First-principles data

crystal & theory & remark & result \\
\hline
interface between Rh(001) and Ru-terminated caesium chloride-structured RuSi(111) & r2SCAN+rVV10 & this method failed its lab check & interfacial cleavage energy 4.15 J m⁻²; work of adhesion (capped at twice the metal surface energy) 4.15 J m⁻²; contact angle (CA) 70 degrees \\
PdCoO$_{2}$(0001) [R$\bar{3}$m]/AgTaF$_{6}$(102) [P4$_{2}$/mcm] stack & r2SCAN+rVV10 & this method failed a lab check: work of separation & work of separation (WoS) 1.34 J m⁻² \\
BaO(100) [Fm$\bar{3}$m]/HfO$_{2}$(100) [P4$_{2}$/nmc] stack, fit 2 & r2SCAN+rVV10 & - & work of separation (WoS) 1.42 J m⁻²; shortest film–substrate distance 2.05 angstrom; interfacial dipole -2.31 eV \\
Fm-3m Co2MnSn(110) on I-42d AgAlSe2(101) & r2SCAN+rVV10 & this method failed a lab check: work of separation & work of separation (WoS) 1.30 J m⁻² \\
interface between Pt(111) and zircon-structured YPO$_{4}$(100) & r2SCAN+rVV10 & this method failed a lab check: a work of adhesion's change between two substrates & interfacial cleavage energy 0.820 J m⁻²; work of adhesion (capped at twice the metal surface energy) 0.822 J m⁻²; contact angle (CA) 128 degrees \\
CsS(101) [Immm]/CuScS$_{2}$(11$\bar{2}$0) [P3m1] stack & r2SCAN+rVV10 & - & work of separation (WoS) 0.650 J m⁻²; shortest film–substrate distance 2.31 angstrom; interfacial dipole -3.21 eV \\
SnS$_{2}$(0001) [P$\bar{3}$m1]/GdNbO$_{4}$(110) [C2/c] stack & r2SCAN+rVV10 & - & work of separation (WoS) 0.411 J m⁻²; shortest film–substrate distance 2.81 angstrom; interfacial dipole 0.218 eV \\
La(0001) [P6$_{3}$/mmc]/NiAl(110) [Pm$\bar{3}$m] stack & r2SCAN+rVV10 & - & work of separation (WoS) 2.58 J m⁻²; shortest film–substrate distance 2.77 angstrom; contact potential across the interface -1.52 eV \\
BN(110) [F$\bar{4}$3m]/YOF(0001) [R$\bar{3}$m] stack & r2SCAN+rVV10 & - & work of separation (WoS) 0.45 J m⁻²; shortest film–substrate distance 1.46 angstrom; interfacial dipole 1.63 eV \\
ThN(110) [Fm$\bar{3}$m]/Sr$_{2}$NBr(10$\bar{1}$1) [R$\bar{3}$m] stack, fit 2 & r2SCAN+rVV10 & this method failed a lab check: work of separation & work of separation (WoS) 1.11 J m⁻² \\
InGaAs$_{2}$(001) [P$\bar{4}$m2] [zincblende (100)]/MgS(100) [Fm$\bar{3}$m] stack & r2SCAN+rVV10 & - & work of separation (WoS) 0.38 J m⁻²; shortest film–substrate distance 2.54 angstrom; interfacial dipole 0.92 eV \\
Ru$_{4}$Si$_{3}$(001) [Pnma]/NdCd(110) [Pm$\bar{3}$m] stack & r2SCAN+rVV10 & - & work of separation (WoS) 3.39 J m⁻²; shortest film–substrate distance 2.77 angstrom; contact potential across the interface 1.12 eV \\
RuSb$_{2}$(010) [Pnnm]/MoTe$_{2}$(0001) [P6$_{3}$/mmc] stack, fit 2 & r2SCAN+rVV10 & - & work of separation (WoS) 0.403 J m⁻²; shortest film–substrate distance 3.45 angstrom; interfacial dipole 0.160 eV \\
bilayer IrBr3 & r2SCAN+rVV10 & - & reversible work of separation per unit interface area 0.228 J m⁻²; in-plane interlayer spring constant per unit area (k$_{∥}$) 11.8 GPa/nm; z$_{min}$(upper-layer nuclei) − z$_{max}$(lower-layer nuclei) 3.219 angstrom \\
BaSnF6(01-12) (R-3) on CdSe(110) (F-43m) & r2SCAN+rVV10 & - & work of separation (WoS) 0.36 J m⁻²; shortest film–substrate distance 2.18 angstrom; interfacial dipole 0.38 eV \\
SrGa$_{4}$(101) [I4/mmm]/LaCu$_{2}$(10$\bar{1}$0) [P6/mmm] stack & r2SCAN+rVV10 & - & work of separation (WoS) 2.68 J m⁻²; shortest film–substrate distance 2.43 angstrom; contact potential across the interface 0.27 eV \\
F-43m AlP(110) on R-3m Bi2Te3(0001) & r2SCAN+rVV10 & - & work of separation (WoS) 0.294 J m⁻²; shortest film–substrate distance 2.98 angstrom; interfacial dipole 0.581 eV \\
In(101) [I4/mmm]/YNi$_{2}$(111) [Fd$\bar{3}$m] stack & r2SCAN+rVV10 & - & work of separation (WoS) 2.82 J m⁻²; shortest film–substrate distance 2.59 angstrom; contact potential across the interface 0.282 eV \\
P-3m1 Sb2Te(0001) on I4/mmm Bi2O2Se(103) & r2SCAN+rVV10 & this method failed a lab check: work of separation & work of separation (WoS) 0.43 J m⁻² \\
Na$_{2}$S$_{5}$(110) [Pnma]/SrZrO$_{3}$(110) [Pm$\bar{3}$m] stack & r2SCAN+rVV10 & - & work of separation (WoS) 0.566 J m⁻²; shortest film–substrate distance 2.14 angstrom; interfacial dipole -0.925 eV \\
BaSnO$_{3}$(110) [Pm$\bar{3}$m]/Bi$_{2}$MgO$_{6}$(110) [P4$_{2}$/mnm] stack & r2SCAN+rVV10 & - & work of separation (WoS) 1.81 J m⁻²; shortest film–substrate distance 2.02 angstrom; interfacial dipole -1.13 eV \\
ZnAs$_{2}$(100) [P2$_{1}$/c]/Sm$_{2}$O$_{2}$Se(01$\bar{1}$1) [P$\bar{3}$m1] stack & r2SCAN+rVV10 & - & work of separation (WoS) 0.53 J m⁻²; shortest film–substrate distance 2.05 angstrom; interfacial dipole 0.73 eV \\
interface between Cu(001) and anti-rutile-structured Ti$_{2}$N(101) & r2SCAN+rVV10 & - & interfacial cleavage energy 2.84 J m⁻²; work of adhesion (capped at twice the metal surface energy) 2.84 J m⁻²; contact angle (CA) 66.0 degrees; interfacial spacing d 2.07 angstrom \\
TiB$_{2}$(10$\bar{1}$1) [P6/mmm]/Sc$_{2}$C(0001) [P$\bar{3}$m1] stack & r2SCAN+rVV10 & - & work of separation (WoS) 3.63 J m⁻²; shortest film–substrate distance 2.44 angstrom; contact potential across the interface 0.38 eV \\